First-principles data

Within r2SCAN, ScIrH₃ (scandium iridium hydride) (No. 127) is found to have a unit cell volume (10 atoms) of 89.50 Å³.